With PBEsol+DMFT, we obtain for CuMoSe3Te in Pm a Sommerfeld constant of 9.444 mJ/(mol K²).